DFT results

| Formula | Symmetry | Theory | Result |
|---|---|---|---|
| intermetallic ZrTi₂Mn₃ | R3m | r2SCAN | V/N 16.3 Å3/atom |
| Sc2WO6 | P321 | r2SCAN | mh (∥ ab) 8.7 m0; hole effective mass along c 3.5 m0 |